Calculated properties

formula; symmetry; system; theory; remark; number of unpaired electrons in the +2 charge state; number of unpaired electrons in the 0 charge state; number of unpaired electrons in the -1 charge state; number of unpaired electrons in the -2 charge state
Sr₄Nb₂O₉ (strontium niobium oxide); P6₃/m, no. 176; vacant Sr site, Wyckoff position 4f (1/3, 2/3, 0.14); r2SCAN with HSE06 band edges; further charges may be stable; 0.00; 0.00; 1; 0.00